First-principles data

formula & symmetry & system & method & remark & result & measured \\
\hline
Ca2CdPBi & Cmc21 & -1.5% uniaxial strain along [100] & GAM & - & strain energy 1.358 meV/atom; longitudinal stress in uniaxial tension (+) or compression (−) -0.896 GPa & - \\
Zr6C2O3N & C2/m & - & DFT (r2SCAN) & - & spectral reflectance R(λ) at 450 nm 61 %; spectral reflectance R(λ) at 550 nm 69 %; spectral reflectance R(λ) at 633 nm 72 %; spectral reflectance R(λ) at 650 nm 73 % & - \\
AuIn & Pm-3m & - & MACE-MPA-0 (machine-learned potential) & - & mean atomic volume 21 Å³/atom & - \\
film of tetragonal CuInSe2 (103) on tetragonal AgGaS2 (103) & - & - & r2SCAN+rVV10 with HSE06 band edges & not checked against measurements & ΔE_v (CuInSe2 relative to AgGaS2) 0.74 eV; ΔE_c (CuInSe2 relative to AgGaS2) -0.79 eV & - \\
BaSO4 & I41/amd & - & r2SCAN shifted to the HSE06 gap & - & n(0) 1.67; high-frequency dielectric constant ε_∞ 2.80; n at 589 nm 1.69; Δn(λ → ∞) 0.010; birefringence at 589 nm 0.010; Abbe number V_d 75 & BaSO4 (baryte, Pnma): refractive index 1.648 (at 589.3 nm), size of the birefringence 0.012 (single crystal, at 589 nm) \\
AlLu3O6 & Cmc21 & - & DFT (r2SCAN) & - & mean atomic volume 12 Å³/atom & - \\
AlZn2Mg2 & P4/mbm & - & DFT (r2SCAN) & - & wavelength at the reflectance minimum 600 nm; minimum reflectance of the dip 65 % & - \\
MgCd3O4 & P-43m & Tm on Cd's site, in the growth that favours it most & r2SCAN with HSE06 band edges & - & formation energy in the +1 charge state with the Fermi level at the valence band maximum -1.89 eV; formation energy in the 0 charge state with the Fermi level at the valence band maximum -0.09 eV & - \\
orthorhombic ruthenium ditelluride & - & - & r2SCAN+SOC & The undoped crystal's own electrons and holes change the coefficient by 10 μV/K or more up to 10¹⁸ per cm³ at 600 K and up to 10¹⁹ at 900 K, and the second set's often at heavier doping and lower temperature too. Those values hang on the gap, and on giving electrons and holes the same relaxation time. r2SCAN usually makes a gap too narrow. HSE06 gives these bands a gap of 0.97 eV & relaxation-time-normalized electrical conductivity of the undoped crystal parallel to the c axis at room temperature 0.00025 ×10¹⁸ per Ω m s; relaxation-time-normalized electrical conductivity of the undoped crystal parallel to the c axis at 600 K 0.061 ×10¹⁸ per Ω m s; relaxation-time-normalized electrical conductivity of the undoped crystal parallel to the c axis at 900 K 0.51 ×10¹⁸ per Ω m s & - \\
InBa4SbO8 & Cmmm & - & DFT (r2SCAN) & - & compression modulus 105 GPa & - \\
ordered Hf0.25Zr0.75O2(001) slab & I-42m & terminated by 2 O, with HfZr beneath, from the bulk band edges & DFT (r2SCAN) & - & E_vac − E_VBM 8.2 eV & - \\
Ba6TeSe2S3 & C2/m & 600 K & r2SCAN+rVV10 & - & 50% thermal conductivity accumulation frequency at 100 nm grain size 45 cm^-1; 90% thermal conductivity accumulation frequency at 100 nm grain size 88 cm^-1 & - \\